Crystal; Space group; Functional; Result
NaZn2In2; I4/mmm; PET-OMat-S (machine-learned potential); "volume of the conventional unit cell 233.7 Å³; number of atoms in the cell 10; volume per atom 23.37 Å³"
Ba2ZnAgPb2; C2/m; SevenNet-l3i5 (machine-learned potential); "volume of the conventional unit cell 827.5 Å³; number of formula units Z 4"
Y2Sc2Si2N; I4/mmm; r2SCAN+SOC; "volume of the conventional unit cell 276.5 Å³; number of atoms in the cell 14"
RbK2CeCl6; P21/c; r2SCAN+U; volume of the conventional unit cell (20 atoms) 679.8 Å³
Ni2O3; R-3; r2SCAN+U; "volume of the conventional unit cell (hexagonal axes) 272.7 Å³; number of formula units Z 6; volume per atom 9.090 Å³"
Zr2N2S; P63/mmc; PET-MAD-S 1.6+D3(BJ) (machine-learned potential); "volume of the conventional unit cell 144.2 Å³; number of atoms in the cell 10; volume per atom 14.42 Å³"
Mg3Ag5; Cmmm; r2SCAN; volume of the conventional unit cell (16 atoms) 284.0 Å³
MgCd3Ag4; Im-3m; PET-OMAD-S (machine-learned potential); "volume of the conventional unit cell 287.8 Å³; number of formula units Z 2; volume per atom 17.99 Å³"
HfNb2Si6; C222; r2SCAN; "volume of the conventional unit cell 269.8 Å³; number of atoms in the cell 18"
Ga6PAs5; Cm; r2SCAN; volume of the conventional unit cell (24 atoms) 535.0 Å³
CuCdCl4; C2/c; r2SCAN+U+rVV10; "volume of the conventional unit cell 545.3 Å³; number of formula units Z 4"
Co3Si2; R-3m; PBEsol; volume of the conventional unit cell (hexagonal axes, Z = 6) 345.8 Å³
HfSSe; P3m1; rev-vdW-DF2; volume of the conventional unit cell (3 atoms) 70.77 Å³
YTaS4; C2/c; r2SCAN; volume of the conventional unit cell (Z = 4) 521.2 Å³
LaRhH5; Immm; r2SCAN+rVV10; volume of the conventional unit cell (Z = 2) 134.0 Å³
V5WMo6; Immm; r2SCAN; "volume of the conventional unit cell (Z = 2) 349.4 Å³; volume per atom 14.56 Å³"